At the DFT-r2SCAN level, RuLiP₂O₆ (#146) (remark: another spin order may be lower) shows a total spin moment of 1.0 μB/formula unit.
According to DFT-r2SCAN, Heusler SnFeRu₂ has a total spin moment of 4.37 μB/formula unit.
According to DFT-r2SCAN, Cr2Ru3Rh3Cd4 (Pmmm) (remark: doubtful; another spin order may be lower) has a net moment per formula unit of 4.37 μB.
At the DFT-r2SCAN level, Zn₂Be₄Cu₂Ni₃ (#139) (remark: the magnetic order is undecided) shows a total magnetic moment per formula unit of 0.18 μB.
At the MS-PBEl level, Sc6IrCo5 (Cmmm) (remark: other calculations of this phase find no net moment) shows a total spin moment of 1.70 μB per formula unit.
At the r2SCAN+D4 level, HfNCl (P4/nmm) shows a magnetic moment per formula unit of 0.00 μB.
At the N12 level, Ga₅Co₄Fe (#123) shows a total spin moment of 0.02 μB per formula unit.
According to BLYP, GdSi (#62) (remark: in its own antiferromagnetic order) has a magnetic moment of 0.00 μB/formula unit.
At the DFT (LDA) level, HfTi₂SrO₆ (#155) (remark: another spin order may be lower) shows a magnetic moment of 0.92 μB per formula unit.
At the DFT-r2SCAN level, PbCrF6 (Fm-3m) (remark: another spin order may be lower) shows a total magnetization of 2.0 μB per formula unit.
According to DFT-r2SCAN, CoMo₂NbB₃ (#63) has a magnetic moment of 0.67 μB/formula unit.
At the DFT-r2SCAN level, half-Heusler IrHfSb (#216) shows a total magnetization per formula unit of 0.00 μB.
According to DFT-r2SCAN, Ca₄NaSiS₄ (#50) has a net magnetic moment of 0.00 μB/formula unit.
According to r2SCAN+U, SnV₅P₆O₂₄ (#1) has a magnetic moment of 3.00 μB per formula unit.
According to r2SCAN+rVV10, Na₄KCl₅ (#12) has a magnetic moment per formula unit of 0.00 μB.
According to DFT-r2SCAN, Al₄YLu₃O₁₂ (#6) has a magnetic moment of 0.00 μB per formula unit.
At the r2SCAN+D3 level, rock-salt VN (#225) (remark: in its own antiferromagnetic order) shows a net moment of 0.00 μB/formula unit.
At the DFT-r2SCAN level, Nb₅Ta₂Zr₅O₅N₁₅ (#8) shows a total magnetic moment of 0.00 μB per formula unit.
According to DFT-HSE06, MoWO4 (P4/mmm) (remark: another spin order may be lower) has a net magnetic moment of 4.00 μB per formula unit.
At the r2SCAN+rVV10 level, LiBeN (Pmn21) shows a magnetic moment per formula unit of 0.00 μB.
At the DFT-r2SCAN level, In₃Mg₂Ag₃S₈ (#166) shows a net moment of 0.00 μB/formula unit.
At the r2SCAN+rVV10 level, Ni₂AlCo₃ (#156) (remark: another spin order may be lower) shows a magnetic moment of 6.31 μB per formula unit.
At the DFT-r2SCAN level, Al₂Mg₂Se₄S (#164) shows a net magnetic moment of 0.00 μB per formula unit.
At the DFT-r2SCAN level, LuPtIn (P-62m) shows a magnetic moment of 0.00 μB/formula unit.
According to r2SCAN+U, NiCr2ZrO6 (Pca21) has a magnetic moment per formula unit of 0.00 μB.
According to DFT-HSE06, fluorite ThO₂ has a total spin moment of 0.00 μB/formula unit.
At the DFT-PBE level, Pt₂Fe₅Ni (#65) (remark: another spin order may be lower) shows a magnetic moment of 15.04 μB per formula unit.
According to DFT-PBE, SnKAs (#186) has a total magnetization per formula unit of 0.00 μB.
At the DFT-r2SCAN level, La4N3F (Cmmm) shows a net magnetic moment of 0.00 μB per formula unit.
At the DFT-PBE level, KRbIBr (#59) shows a net moment per formula unit of 0.00 μB.
According to r2SCAN+rVV10, Al₃LaTe₆ (#2) has a total spin moment of 0.00 μB/formula unit.
According to DFT-r2SCAN, Ga₅FeZr (#123) has a magnetic moment of 0.00 μB per formula unit.